## CdZnTe2 in I-42d
r2SCAN and r2SCAN+rVV10 results
total (electronic + ionic) dielectric constant: 10.5

## Sc4Ru3Pt in R-3m, #166
r²SCAN results
ρ × λ (worst axis): 9.98 ×10⁻¹⁶ Ω m²

## Y3WO7 in C222_1, #20
r2SCAN+U and HSE06 results
remark: signs depend on the cell's orientation
piezoelectric tensor component e14: -0.08 C/m²
piezoelectric tensor component e25: 0.01 C/m²
piezoelectric tensor component e36: 0.01 C/m²

## Li2MnGeO4 in Pmn2_1, #31
HSE06 results
maximum absolute local magnetic moment on Mn (atomic-sphere integration): 4.09 Bohr magnetons

## Cu3Sn in P63/mmc, dilute Ru solute
r²SCAN results
remark: it replaces Cu; with a chemical potential of 0.0 eV for the replaced atom
solution energy E_sol (elemental solute reference): 0.36 eV

## FeHfTe in F-43m, #216
r2SCAN+rVV10 results
V/N: 18.0 Å^3/atom

## Ca3Al2O6 in I4/mmm, #139, temperature: 600 K
r²SCAN results
lattice contribution to the thermal conductivity parallel to a: 4.8 W/mK
κ_ph ∥ b: 4.8 W/mK
lattice thermal conductivity along the c axis: 2.7 W/mK

## Hf2TiPtN in P4/mmm, #123
r²SCAN results
antiferromagnetic transition temperature: 49 K
T_MFA: 67 K
bandwidth of the spin-wave dispersion: 180 meV

## YCoP in P6_3/mmc, #194
r²SCAN results
net spin moment: 0.00 μB/atom

## Rb2CuNiO4 in Fdd2, #43
r2SCAN+U results
V_zz at the Cu nucleus: -7.82 ×10²¹ V/m²
η_Q(Cu): 0.39
magnitude of C_Q(Cu): 41.6 MHz
highest ν_NQR(Cu): 21.3 MHz
V_zz at the Ni nucleus: -13.9 ×10²¹ V/m²
η_Q(Ni): 0.57

## SrS3 in Aea2, Cl on S's site, site 8b at 0.14 0.17 0.64, in the growth that favours it most
r2SCAN+rVV10 with HSE06 band edges results
remark: further charges may be stable
E_form (E_F at midgap): 0.02 eV

## Ru2FeAl in Fm-3m, #225, FM configuration
PBEsol results
net spin moment: 0.77 μB/atom